{"formula": "InBi₂SbTe₆", "sg": "Pm", "xc": "r2SCAN+D3(BJ)", "cell volume [Å³]": 335.5, "number of formula units Z": 1, "volume per atom [Å³]": 33.55}
{"formula": "AgCuMn2Sb2", "sg": "P-4m2", "xc": "MACE-MPA-0 (machine-learned potential)", "cell volume (Z = 1) [Å³]": 112.3}
{"formula": "C15 LaRu2", "sg": "Fd-3m", "xc": "r2SCAN+rVV10", "cell volume (Z = 8) [Å³]": 447.4, "volume per atom [Å³]": 18.64}
{"formula": "LaMgKTeO₆", "sg": "F4̄3m", "xc": "PET-OMAD-S+D3(BJ) (machine-learned potential)", "cell volume (Z = 4) [Å³]": 499.7}